Simulation summary

Nd(NH2SO3)3·2H2O(0 1 0) surface (P-1), terminated by 3 H over NH2O, O, N, O, H, HSO, O, S, O and NHSO, from the bulk band edges | r2SCAN+rVV10 (remark: 4f levels left out) | surface electron affinity 1.06 eV
NbGaSr2O6(1 0 0) surface (I4/m), terminated by a half layer of O over a half layer of O and Sr2GaNbO2, from the bulk band edges | r²SCAN | surface electron affinity 2.97 eV
GaHg2AgS4(1 1 0) surface (I-42m), terminated by AgGaS2 over S, from the bulk band edges | HSE | surface electron affinity 5.07 eV
Rb2SiH5F(1 0 0) surface (I4mm), 5.7 Å film | HSEsol | surface electron affinity 1.31 eV
RbLi6B2O6F(0 1 0) surface (Pnma), terminated by Li over O, from the bulk band edges | HSE | surface electron affinity -0.16 eV
MgAg2SiSe3S(0 0 1) surface (Cm), terminated by a half layer of Ag over 2 Se, from the bulk band edges | r²SCAN | surface electron affinity 3.69 eV
Fe2TlS2(0 4 1) surface (Cmcm), terminated by a half layer of Tl over S, from the bulk band edges | r²SCAN | surface electron affinity 3.61 eV
HgAg2SiSe2S2(0 0 1) surface (C2), terminated by a half layer of Hg over Se, from the bulk band edges | r²SCAN | surface electron affinity 4.72 eV
Nb2SrBa3O9(01-11) surface (P-3m1), terminated by BaO over Ba, from the bulk band edges | HSE | surface electron affinity 0.03 eV
Ca2ZnAsN (P21/m), (001) surface, ending in Ca over As, from the bulk band edges | HSE | surface electron affinity 1.17 eV
Sc2S2BrI (Pmm2), freestanding sheet, 2 layers | LDA (remark: doubtful) | surface electron affinity 4.59 eV
SrPdWO6 (P312), (11-22) surface, ending in O over 2 O, from the bulk band edges | r²SCAN | surface electron affinity 4.92 eV
Mo3MgS4(0 0 1) surface (P-1), terminated by MgS over S, from the bulk band edges | HSE | surface electron affinity 3.73 eV
Ca5Se4Te (I4/m), (001) surface, 6.0 Å film | HSE | surface electron affinity 2.16 eV
Fe2Rb4O5(1 0 -1) surface (C2/c), terminated by Rb over a half layer of O and Rb2Fe2O3, from the bulk band edges | HSE | surface electron affinity 0.20 eV
cubic sodium tetraselenophosphate(1 1 0) surface, terminated by a half layer of Na over Se, from the bulk band edges | r²SCAN | surface electron affinity 2.77 eV
Y11Gd5O24(-3 1 1) surface (P1), terminated by 3 O over 3 O, 3 O, 3 O and Gd3Y3, from the bulk band edges | HSE | surface electron affinity 1.29 eV
ilmenite-type zinc metastannate(10-17) surface (R-3), terminated by O over ZnO and SnO, from the bulk band edges | r²SCAN | surface electron affinity 5.46 eV
Be2CaAs2(10-11) surface (P-3m1), terminated by Be over As, from the bulk band edges | r²SCAN | surface electron affinity 2.76 eV
GaZnON(1 1 0) surface (Pca21), terminated by GaN over ZnO, from the bulk band edges | HSE | surface electron affinity 3.96 eV
PbSe3 (P21/m), (001) surface, ending in Se over Pb, from the bulk band edges | HSE | surface electron affinity 4.47 eV
barium orthoborate(01-12) surface (R-3c), terminated by O over Ba, from the bulk band edges | HSE | surface electron affinity -0.45 eV
RuSi4P4(1 0 1) surface (P1), terminated by a half layer of P over Si, from the bulk band edges | HSE | surface electron affinity 3.07 eV
4H-Mn2SrBaO6(10-12) surface, terminated by a half layer of O over Mn, from the bulk band edges | HSE | surface electron affinity 3.50 eV
PbFCl-type samarium oxychloride(0 0 1) surface, terminated by Cl over Sm, from the bulk band edges | HSE (remark: 4f levels left out) | surface electron affinity 2.05 eV
InCa3Na3P4(11-20) surface (P63mc), terminated by Na (out of NaCa) over P, Ca (out of NaCa) and NaCaInP2, from the bulk band edges | r²SCAN | surface electron affinity 1.35 eV
monoclinic copper germanium sulfide(1 1 -1) surface, terminated by 2 S over 2 Cu, from the bulk band edges | r²SCAN | surface electron affinity 4.57 eV
α-vanadium pentoxide(0 0 1) surface (Pmmn), terminated by O over V, from the bulk band edges | r2SCAN+rVV10 | surface electron affinity 6.86 eV [measured: V2O5 (Pmmn): surface electron affinity 6.46 eV]
AuCoS2(01-15) surface (R-3m), terminated by a half layer of Au over S, from the bulk band edges | r²SCAN | surface electron affinity 4.92 eV
Bi3In5S12 (C2/m), (10-1) surface, ending in S over S and In, from the bulk band edges | r²SCAN | surface electron affinity 4.49 eV
Sr6Co(CN2)2N3 (P21212), (010) surface, ending in half a plane of N over C, from the bulk band edges | HSE | surface electron affinity 1.48 eV
BiMgO(AsO4) (P-1), (010) surface, ending in O over As, from the bulk band edges | r²SCAN | surface electron affinity 3.98 eV